Simulation summary

r²SCAN on a learned potential's paths gives V_Pd migration in Ti3Pd12Zn in P4/mmm (path: the easiest) a migration energy ΔEm of 0.91 eV.

HSE06 predicts that Ca2Ga2O5 in Fmmm has a ΔEf of -2.45 eV/atom.

r²SCAN+rVV10 gives C22H16F6O2S2 in P-1 an elastic modulus c45 of -1.5 GPa, an elastic modulus c46 of -1.0 GPa and an elastic modulus c56 of 3.2 GPa.

HSE06 gives a fluorine atom occupying an oxygen site in amorphous SiNO (atomic ratio Si:N:O = 40:40:20) (site mean, εF = ε_VBM, chemical potentials taken from the total energies of the F2 and O2 molecules) (remark: this method failed its lab check in oxides; a learned potential made the glass; the carrier often lies away from the defect) an E_f (q = -1) of 4.82 eV.